Calculated properties

AlAg$_{2}$Lu in Fm-3m / PBEsol / volume of the conventional unit cell (Z = 4): 294.1 Å³
orthorhombic EuAl2Sb4 in #62 / PBE+U / volume of the conventional unit cell: 850.1 Å³ / number of formula units Z: 4
Hf$_{2}$CSi in Pmn2$_{1}$ / PET-MAD-S 1.6 (machine-learned potential) / volume of the conventional unit cell (Z = 2): 129.2 Å³
Zr$_{37}$N$_{38}$ in R-3 / r²SCAN / volume of the conventional unit cell (hexagonal axes): 2740 Å³ / number of formula units Z: 3 / volume per atom: 12.18 Å³
BiInSe$_{2}$ in R-3m / PET-OMAD-S+D3(BJ) (machine-learned potential) / volume of the conventional unit cell (hexagonal axes, 12 atoms): 312.5 Å³
cubic TiS2 in Fd-3m / PET-OMAD-S+D3(BJ) (machine-learned potential) / volume of the conventional unit cell (Z = 16): 830.9 Å³ / volume per atom: 17.31 Å³
HfZrSr$_{2}$O$_{6}$ in Amm2 / MACE-MPA-0 (machine-learned potential) / volume of the conventional unit cell: 291.1 Å³ / number of formula units Z: 2
MoV$_{3}$Ta$_{2}$ in R-3m / r²SCAN / volume of the conventional unit cell (hexagonal axes, Z = 3): 277.6 Å³
ordered Ga$_{0.25}$Al$_{0.75}$Sb in R3m / r²SCAN / volume of the conventional unit cell (hexagonal axes): 703.6 Å³ / number of atoms in the cell: 24 / volume per atom: 29.32 Å³
Mo$_{2}$WC$_{3}$ in P-6m2 / SevenNet-l3i5 (machine-learned potential) / volume of the conventional unit cell: 126.3 Å³ / number of atoms in the cell: 12
Bi$_{2}$LaLi in P4/nmm / PET-OMat-S (machine-learned potential) / volume of the conventional unit cell: 230.4 Å³ / number of formula units Z: 2 / volume per atom: 28.80 Å³
Cs8Cu7Br16 in Immm / r²SCAN / volume of the conventional unit cell: 2424 Å³ / number of atoms in the cell: 62 / volume per atom: 39.10 Å³
ordered W$_{0.5}$Mo$_{0.5}$S$_{2}$ in P-6m2 / PBE+D3(BJ) / volume of the conventional unit cell (6 atoms): 104.1 Å³
GeAs2 in Pbam / vdW-DF-cx / volume of the conventional unit cell (Z = 8): 555.6 Å³
CsNaAc2O4 in P-6m2 / r²SCAN / volume of the conventional unit cell: 164.4 Å³ / number of formula units Z: 1
Sn$_{6}$AuNi$_{3}$ in C2/m / PBEsol / volume of the conventional unit cell: 391.4 Å³ / number of formula units Z: 2
Sr$_{3}$Ge$_{4}$Si$_{2}$ in C2/m / r²SCAN / volume of the conventional unit cell (18 atoms): 451.8 Å³
Cd$_{2}$Sn$_{2}$SSe$_{3}$ in Pm / rev-vdW-DF2 / volume of the conventional unit cell: 196.9 Å³ / number of formula units Z: 1
ZnAl3 in C2/m / vdW-DF / volume of the conventional unit cell (Z = 2): 135.4 Å³
MoLi$_{5}$NAs$_{2}$ in P4/mmm / r²SCAN / volume of the conventional unit cell (9 atoms): 121.6 Å³
AlGa$_{3}$AsSb$_{3}$ in Pmm2 / LDA / volume of the conventional unit cell: 211.1 Å³ / number of formula units Z: 1
NbSSe in Cm / PBE+D3(BJ) / volume of the conventional unit cell: 237.3 Å³ / number of atoms in the cell: 12 / volume per atom: 19.78 Å³
V2PAsS6 in Cm / PBE+D3(BJ) / volume of the conventional unit cell: 385.7 Å³ / number of atoms in the cell: 20
OsSe$_{2}$ in Pa-3 / HSE06+D3 / volume of the conventional unit cell: 202.9 Å³ / number of atoms in the cell: 12